intermetallic Cr2CoNi in Pmmm by r²SCAN => largest spin moment within a sphere 2.41 μB